First-principles data

double perovskite Ca2InNbO6 was studied in HSE06+D3, where its unit cell volume equals 242.6 Å³, its number of formula units Z equals 2 and its volume per atom equals 12.13 Å³.